1. ScZn₂BiO₆ in R3: r²SCAN scandium 3d occupation number per atom 1.2, occupied Sc 3d band center relative to the valence band maximum -2.77 eV, oxygen 2p occupation number per atom 5.1, occupied O 2p band center relative to the valence band maximum -2.24 eV
2. AgTlSnCl6 in P312: r²SCAN E_f -1.07 eV atom⁻¹
3. PdFr₂H₆ in Fm3̄m: r²SCAN conduction-band effective mass 1.10 mₑ
4. Cu2CdSn0.333Ge0.667Se4 in I-42m, random alloy: HSE06 computed band-gap energy (incl. SOC) 0.75 eV, computed band gap bowing parameter 0.05 eV
5. Er2SiO4Se in Pbcm, at 600 K: r²SCAN a-axis κ_ph within one 100 nm crystallite 1.2 W m-1 K-1, κ_L along b in a single 100 nm grain 1.9 W m-1 K-1, intragrain lattice thermal conductivity along c for a grain size of 100 nm 1.2 W m-1 K-1
6. GeSi₃C₄ in P4̄m2, -1.5% uniaxial strain along [001]: PBEsol min. optical phonon freq. at Γ (imag. as negative) 207.8 cm⁻¹, ⟨ε_∞⟩ 7.305, mean long-wavelength refractive index 2.703
7. laurionite (lead chloride hydroxide), (1 0 0)-oriented surface, PbH termination above O, from the bulk band edges: r²SCAN VBM depth below vacuum 5.65 eV
8. Y₃O₄Br in Cmcm: r2SCAN shifted to the HSE06 gap n_∞ 1.91, optical dielectric constant 3.65, index of refraction at 589 nm 1.94, Δn (long-wavelength limit) 0.011, birefringence Δn at 589 nm 0.013, reciprocal dispersive power 42